Calculated properties

DFT (r2SCAN) gives a neutral Au-on-Zn antisite (8-fold site) in La2Au3Zn6 (space group P31m) (33-atom cell) an average outward breathing displacement of the defect's nearest neighbours of 0.055 Å and a maximum change in position of a host atom of 0.174 Å.
DFT (r2SCAN) gives a neutral F vacancy (site 3 of 3) in AgSnF6 (space group P-1) (32-atom cell) an average outward breathing displacement of the defect's nearest neighbours of 0.309 Å and a maximum change in position of a host atom of 0.772 Å.
DFT (r2SCAN) gives a neutral Zn vacancy in H2ZnSO5 (space group C2/c) (36-atom cell) an average outward breathing displacement of the defect's nearest neighbours of 0.134 Å and a maximum change in position of a host atom of 0.414 Å.
DFT (r2SCAN) predicts that the neutral Pd vacancy (site 4 of 5) in tetragonal InPd₁₄Mg (space group P4/mmm) (supercell size: 32 atoms) has an average outward breathing displacement of the defect's nearest neighbours of -0.045 Å and a maximum change in position of a host atom of 0.100 Å.
DFT (r2SCAN) predicts that a neutral Cd-on-Sr antisite in Cs2SrCdCl6 (space group Fm-3m) (40-atom cell) has an average outward breathing displacement of the defect's nearest neighbours of -0.150 Å and a maximum change in position of a host atom of 0.150 Å.
DFT (r2SCAN) predicts that the neutral Pt vacancy (next to 4 Cr and 8 Pt) in tetragonal GaPt₆Cr (space group P4/mmm) (supercell size: 32 atoms) has an average outward breathing displacement of the defect's nearest neighbours of -0.071 Å and a maximum change in position of a host atom of 0.076 Å.
DFT (r2SCAN) gives a neutral Al vacancy (next to 1 As and 3 Sb) in InAl3AsSb3 (space group Amm2) (32-atom cell) an average outward breathing displacement of the defect's nearest neighbours of -0.167 Å and a maximum change in position of a host atom of 0.218 Å.
DFT (r2SCAN) predicts that a neutral Sb vacancy (8-fold site) in RbMg4Sb3 (space group R-3m) (32-atom cell) has an average outward breathing displacement of the defect's nearest neighbours of -0.085 Å and a maximum change in position of a host atom of 0.164 Å.